Simulation summary

Calculations on chalcopyrite CuBSe2 (at a temperature of 600 K) with r²SCAN yield a lattice component of thermal conductivity (κl) of 3.4 W/m-K, a κ_lat without phonon-isotope scattering of 3.5 W/m-K, a κ_lat (grain size 100 nm) of 2.3 W/m-K, a phonon thermal diffusivity Dph of 1.5 mm²/s, a constant-volume heat capacity of 2.34 MJ/(m³ K) and an anharmonic linewidth/frequency (heat-capacity-weighted, %) of 3.1.
Calculations on the complex formed by Hf-site Mg and Hf-site Al in ordered Hf0.5Zr0.5O2 (Pc) (compositionally ordered alloy) with HSE yield a total magnetic moment in charge state -3 of 0 μB.
With AMSET without the carriers' screening of phonons (r²SCAN's bands fitted to HSE06's, with spin-orbit coupling), we obtain for Bi2Pb2Te4Se (P-3m1) an AMSET electron drift mobility at T = 600 K of 72 cm² V⁻¹ s⁻¹, a maximum n-type power factor at 600 K (AMSET) of 27.7 μW/(cm K²), an n-type Seebeck coefficient S (10¹⁹ cm⁻³, 600 K, AMSET) of -250 uV/K, a maximum figure of merit zT under electron doping at 600 K using an assumed lattice thermal conductivity of 0.59, an electron mobility μe at 600 K along the second-highest-mobility axis (AMSET) of 101 cm² V⁻¹ s⁻¹ and an intrinsic electron–polar-phonon scattering rate at 600 K of 94.9 per ps.
With r²SCAN+rVV10, we obtain for a (10-11)-oriented 1T-germanium ditelluride surface (P-3m1) a surface energy per unit area of 0.2 J/m².
With r²SCAN, we obtain for Al2Sc6O (Fm-3m) an average linear CTE at 100 K of 5.9 ppm/°C, an average linear CTE at 200 K of 9.8 ppm/°C, an average linear CTE at room temperature of 11.0 ppm/°C, an average linear CTE at 400 K of 11.6 ppm/°C, an average linear CTE at 500 K of 11.9 ppm/°C and an average linear CTE at 700 K of 12.1 ppm/°C.
With r²SCAN, we obtain for TiW (Cmmm) a calculated density of 11.9 g/cc.
With r²SCAN, of the electrons alone, at long wavelengths, we obtain for Lu2CaO4 (Pnma) a refractive index (RI) of 1.998 and a birefringence magnitude of 0.060.
With r²SCAN+D4, we obtain for ordered Ta2Se0.5S0.5 (P4mm) a calculated density of 12.78 g/cc, an energy relative to the most stable decomposition products of 33 meV atom⁻¹ and a Fermi-level density of states of 0.59 per eV per atom.